compound & symmetry & theory & spontaneous polarisation [μC/cm²] \\
\hline
WMo3S8 & P-6m2 & r2SCAN+rVV10 & 0.0 \\